- I-42d ZnGeAs2(110)/P-4m2 InGaP2(112) [zincblende (110)] heterojunction, coincidence cell 2: hybrid DFT (HSE06) (remark: not checked against measurements) valence offset (film less substrate) 0.45 eV, conduction offset (film less substrate) -0.30 eV
- AuAsSe (space group Pca21, #29), evaluated at temperature T = 600 K: r2SCAN+rVV10 median free path (heat carriers) 30 nm, median speed (heat carriers) 1.8 km/s, median lifetime (heat carriers) 16 ps
- Y2Ni4SbAs3 (space group P-4m2): DFT (r2SCAN) permittivity at 633 nm (ε1) 3.1, permittivity at 633 nm (ε2) 18
- Fr2TlVF6 (space group R-3m): hybrid DFT (HSE06) computed band gap 3.68 eV
- Pd7Tb3P4 (space group C2/m, #12), (112) face, top layer PdP, then P: DFT (r2SCAN) outer atoms move out from slab middle (Pd) -0.22 Å, outer atoms move out from slab middle (P) -0.09 Å
- NdNiAl4 (space group Cmcm): DFT (r2SCAN) bulk modulus 94 GPa
- CaC2 (calcium carbide) (space group C2/m, #12): hybrid DFT (HSE06) computed least direct gap 3.83 eV, computed band gap with spin-orbit coupling 2.68 eV
- Rh2CuSe4 (space group Fd-3m, #227): DFT (r2SCAN) interband ε2 (0.5 eV) 25, interband ε2 (0.75 eV) 16, interband ε2 (1 eV) 5.9, interband ε2 (1.25 eV) 8.9, interband ε2 (1.5 eV) 13, interband ε2 (2 eV) 14
- quartz (silica) (space group P3221, #154), V_Si-Li_i associate: hybrid DFT (HSE06) net spin moment (charge -2) 1 μB
- CuRhNiSr (space group R3m, #160): DFT (r2SCAN) shear modulus 33.4 GPa, Young's modulus 87.9 GPa, Poisson ratio 0.32, density 6.61 g/cm³, hydrostatic bulk modulus 75.7 GPa, universal anisotropy index 4.3
- RbGa3Se2O6F6 (space group P63mc, #186): DFT (r2SCAN) energy of formation -2.12 eV/atom
- Zn2Sn3O8 (space group P63mc): DFT (r2SCAN) strongest Raman line 644 cm-1, strongest Raman line percent of area 31, strongest Raman line efficiency 81 ×10⁻⁹ per cm per sr, total Raman efficiency 260 ×10⁻⁹ per cm per sr, mean electronic permittivity 4.00